When orthorhombic Ce3FeC3 (Cmcm) is calculated with r²SCAN, the magnetic moment is 0.42 Bohr magnetons per atom.

When triclinic silver dimolybdate is calculated with r²SCAN+U, the magnetic moment is 0.00 Bohr magnetons per atom.

We ran r²SCAN on stannite CCoTS and found that its magnetic moment is 0.00 Bohr magnetons per atom.

When trigonal Rh2CoAl (P3m1) is calculated with r²SCAN, the magnetic moment is 0.28 Bohr magnetons per atom.

We ran r²SCAN on pyrochlore La2Ir2O7 and found that its magnetic moment is 0.00 Bohr magnetons per atom.

We ran r²SCAN+U on hexagonal CrB4O6N (P63mc) and found that its magnetic moment is 0.00 Bohr magnetons per atom.

When tetragonal La2Ni3MnPb4 (P-4m2) is calculated with PBEsol (remark: not the ground state), the magnetic moment is 0.36 Bohr magnetons per atom.

We ran r²SCAN on rhombohedral Na4RhPu3S8 (R-3m) and found that its magnetic moment is 0.94 Bohr magnetons per atom.

When hexagonal Nb3Co2Al3 (P-62m) (constrained to the Nb3Co2In3 lattice) is calculated with r²SCAN, the magnetic moment is 0.30 Bohr magnetons per atom.

We ran r²SCAN+rVV10 on rhombohedral CsRuCl6 (R-3m) and found that its magnetic moment is 0.00 Bohr magnetons per atom.

We ran HSE06 on tetragonal Ba2CaRuSe6 (I4/m) (biaxially strained by -1.2% in the (001) plane) and found that its magnetic moment is 0.00 Bohr magnetons per atom.

We ran PBEsol on the (010) surface of ZrMnGe (Pnma) (3.7 Å film) and found that its magnetic moment is 0.89 Bohr magnetons per atom.

We ran r²SCAN on Ti2MnPt2CuGa2 (P-4m2) and found that its magnetic moment is 0.00 Bohr magnetons per atom.

When orthorhombic KNbN2 (Pna21) is calculated with r²SCAN, the magnetic moment is 0.00 Bohr magnetons per atom.

We ran HSE12 on the tetragonal YMn2Si2(100) surface (I4/mmm) (t_film = 5.8 Å) and found that its magnetic moment is 1.41 Bohr magnetons per atom.

We ran PBEsol on monoclinic Y4Ga2O (P21/m) and found that its magnetic moment is 0.00 Bohr magnetons per atom.